La2Ag3Au (Pmm2)
functional: vdW-DF-cx
unit cell volume: 140.5 Å³
number of formula units Z: 1

BBi (boron bismuthide) (P2₁/m, #11)
functional: r2SCAN+rVV10
unit cell volume (Z = 24): 986.4 Å³
volume per atom: 20.55 Å³

Mg₃MnScN₄ (magnesium manganese scandium nitride) (Pmc2₁, #26)
functional: DFT (r2SCAN)
unit cell volume: 424.8 Å³
number of formula units Z: 4

LiRh3Cu4In8 (Pm-3m)
functional: DFT (r2SCAN)
unit cell volume (16 atoms): 265.4 Å³
volume per atom: 16.59 Å³

Gd2FeCoSi2 (P-4m2)
functional: DFT (r2SCAN)
unit cell volume: 107.9 Å³
number of formula units Z: 1
volume per atom: 17.98 Å³

In₆TeS₃Se₂ (Cm, #8)
functional: PET-OMAD-S+D3(BJ) (machine-learned potential)
unit cell volume (Z = 2): 646.8 Å³

intermetallic NbCu₂Zn₃ (P4/mmm, #123)
functional: DFT-PBEsol
unit cell volume: 80.12 Å³
number of formula units Z: 1

InTe (indium(II) telluride) (C2/m, #12)
functional: revPBE+D3(BJ)
remark: doubtful: it relaxed to a cell whose proportions differ from the given one's by over 8%
unit cell volume (Z = 4): 236.7 Å³

Ga₂Al₄Sb₃As₃ (P3m1, #156)
functional: PET-OMat-S (machine-learned potential)
unit cell volume: 320.8 Å³
number of formula units Z: 1

Ra₂CmSbO₆ (Fm-3m, #225)
functional: DFT (r2SCAN)
unit cell volume: 646.0 Å³
number of atoms in the cell: 40

Hf₅ZrSn₂Ge (hafnium zirconium tin germanide) (Amm2, #38)
functional: SevenNet-0 (machine-learned potential)
unit cell volume: 388.7 Å³
number of atoms in the cell: 18

Sr2IrGe (Amm2)
functional: DFT (r2SCAN)
unit cell volume (8 atoms): 225.2 Å³
volume per atom: 28.15 Å³

CaCd₂Sb₂ (calcium cadmium antimonide) (P-3m1, #164)
functional: PBE+D3(BJ)
unit cell volume: 140.8 Å³
number of atoms in the cell: 5

In₄CdS₃ (indium cadmium sulfide) (P2/c, #13)
functional: PET-OMAD-S (machine-learned potential)
unit cell volume: 367.0 Å³
number of atoms in the cell: 16

intermetallic Ti₃NbMn₄ (Pmmm, #47)
functional: DFT-PBEsol
unit cell volume: 104.0 Å³
number of formula units Z: 1
volume per atom: 13.00 Å³

TlGaF₄ (thallium gallium fluoride) (P4/mbm, #127)
functional: DFT-PBEsol
unit cell volume: 176.8 Å³
number of atoms in the cell: 12

Co₄Pt₂Ni₂AlSi₃ (Fmm2, #42)
functional: DFT-PBEsol
unit cell volume: 622.9 Å³
number of atoms in the cell: 48

CaMg₃Br₈ (calcium magnesium bromide) (R-3m, #166)
functional: r2SCAN+rVV10
unit cell volume (hexagonal axes, Z = 3): 1009 Å³
volume per atom: 28.03 Å³

Ti3Nb3Ge4 (Amm2)
functional: BEEF-vdW
unit cell volume (20 atoms): 330.0 Å³

inverse Heusler Mn2NiSi (F-43m)
functional: PET-OMat-S (machine-learned potential)
remark: not the ground state
unit cell volume: 181.2 Å³
number of formula units Z: 4

Fe₃Co₄Ge (iron cobalt germanide) (P4/mmm, #123)
functional: DFT (r2SCAN)
unit cell volume (8 atoms): 92.40 Å³
volume per atom: 11.55 Å³

TiSSe (P3m1)
functional: PBE+D3(BJ)
unit cell volume: 58.07 Å³
number of atoms in the cell: 3
volume per atom: 19.36 Å³

Hf₃C₂ (hafnium carbide) (P-3m1, #164)
functional: r2SCAN+SOC
unit cell volume (5 atoms): 74.16 Å³

Al₃GaN₄ (aluminum gallium nitride) (Pm-3m, #221)
functional: MACE-MPA-0 (machine-learned potential)
unit cell volume: 69.88 Å³
number of formula units Z: 1

intermetallic TiW (P4₂/mmc, #131)
functional: MACE-MPA-0 (machine-learned potential)
unit cell volume: 129.2 Å³
number of atoms in the cell: 8

CrB-type ZrPt
functional: DFT (r2SCAN)
unit cell volume (Z = 4): 153.1 Å³

AgCu₂SiF₈ (P-1, #2)
functional: r2SCAN+U
unit cell volume (12 atoms): 148.4 Å³

Ti (Fm-3m)
functional: optB86b-vdW
unit cell volume: 67.53 Å³
number of atoms in the cell: 4

Mg₂SO (I-42d, #122)
functional: DFT (LDA)
unit cell volume: 534.9 Å³
number of atoms in the cell: 32
volume per atom: 16.72 Å³

intermetallic Pu₂Pd₂In (P4/mbm, #127)
functional: DFT (r2SCAN)
unit cell volume: 229.2 Å³
number of formula units Z: 2

NaBaTiBiO6 (F-43m)
functional: DFT-PBEsol
unit cell volume: 529.8 Å³
number of formula units Z: 4
volume per atom: 13.24 Å³

demicheleite-(Cl) (BiSCl) (Pnma)
functional: SevenNet-l3i5+D3(BJ) (machine-learned potential)
unit cell volume: 304.7 Å³
number of formula units Z: 4